DFT results

r2SCAN meta-GGA run on CaBi2O4 (space group Fdd2, #43) (remark: has imaginary modes) finished: most negative vibrational frequency of the lattice = -116 1/cm, maximum phonon frequency = 581 1/cm, ωLO,max at Γ = 580 1/cm
r2SCAN meta-GGA run on HfNiIr (space group P6_3/mmc, #194) (remark: metallic, and in good metals electrons carry most of the heat) finished: B/G = 2.91, vl = 4.60 km s⁻¹, vt = 2.23 km s⁻¹, Debye velocity = 2.51 km s⁻¹, Debye temperature θD = 305 K, minimum lattice thermal conductivity = 0.84 W/mK
DFT (PBEsol) run on CaIn2PbBr6 (space group R3, #146), -3% uniaxial strain along [0001] finished: lowest zone-center optical phonon frequency (negative if imaginary) = 35.06 1/cm, relative permittivity εr (electronic contribution, averaged over directions) = 4.523, zero-frequency electronic refractive index (directional average) = 2.127, signed birefringence (nε − nω) = -0.070
r2SCAN+rVV10 run on film of Fd-3m ZnCr2O4(100) on F-43m TiPtGe(100) finished: interfacial work of separation = 3.06 J/m^2, shortest interfacial contact distance = 1.87 Å, interface dipole potential = 0.75 eV
r2SCAN+rVV10 run on Tl2SnS2 (space group P2_1/c, #14) finished: average volume of thallium atoms by Bader partitioning = 29.8 Å³, average volume of tin atoms by Bader partitioning = 23.9 Å³, average volume of sulfur atoms by Bader partitioning = 27.6 Å³
HSE06 hybrid DFT run on K3Nb8O21 (space group P63/mcm) finished: calculated bandgap = 0.0 eV
r2SCAN+rVV10 run on non-crystalline IGZO (Zn:Ga:In = 58:33:9) (remark: a learned potential made the glass) finished: mass density ρm = 5.547 g/cc, Young's modulus (Y) = 91.846 GPa, average coordination number of the cations = 4.376, mean bond length = 1.969 Å, formation energy E_f = -1.735 eV per atom
r2SCAN meta-GGA run on LaScZrIr2 (space group I-4m2, #119) finished: ε2^inter(0.5 eV) = 78, ε2^inter(0.75 eV) = 37, ε2^inter(1 eV) = 26, ε2^inter(1.25 eV) = 23, ε2^inter(1.5 eV) = 28, ε2^inter(2 eV) = 20
r2SCAN meta-GGA run on ScPt4In3 (space group I4/mmm, #139) finished: second-order elastic constant C11 = 222 GPa, second-order elastic constant C12 = 104 GPa, second-order elastic constant C13 = 145 GPa, second-order elastic constant C33 = 193 GPa, second-order elastic constant C44 = 65.1 GPa, second-order elastic constant C66 = 1.9 GPa
r2SCAN meta-GGA run on YIrPdIn (space group F-43m, #216) finished: ε2^inter(0.5 eV) = 65, ε2^inter(0.75 eV) = 49, ε2^inter(1 eV) = 41, ε2^inter(1.25 eV) = 17, ε2^inter(1.5 eV) = 14, ε2^inter(2 eV) = 9.1
r2SCAN+rVV10 run on MgSn3Br2Cl6 (space group C2/m) finished: electron density-of-states effective mass = 0.93 m₀, electron effective density of states (Nc) at 300 K = 2.3e+19 per cm³, energy separation to the next conduction band = 0.35 eV, effective hole mass = 1.3 m₀, effective hole mass for density of states calculations = 2.7 m₀, NV (300 K) = 1.1e+20 per cm³
r2SCAN+rVV10 run on CaBi2 (space group Cmcm, #63) finished: optical dielectric constant (real part, 633 nm) = -5.3, ε2 at 633 nm = 18
HSE06 hybrid DFT run on SrSn2F6 (space group C2/c) finished: calculated minimum direct energy gap = 4.61 eV, calculated band gap including spin-orbit coupling = 4.48 eV, calculated min. direct gap (incl. SOC) = 4.59 eV
r2SCAN meta-GGA run on SrPt4Si4 (space group I422, #97) finished: mass per unit volume = 9.97 g/cc
WC run on L12 Ni3Sn (space group Pm-3m, #221) finished: mean density of states in a window of roughly ±0.2 eV centred on EF = 0.699 states/eV per atom, average electron speed at the Fermi level = 1.469 10⁵ m/s
r2SCAN+rVV10 run on SnS2 monolayer supported on ZrSiSe finished: unrelaxed work of separation W_sep = 0.249 J/m^2, vertical distance between the monolayer and the surface = 3.34 Å, work function Φ of the contact = 4.91 eV, E_vac(with sheet) − E_vac(without sheet) = 0.330 eV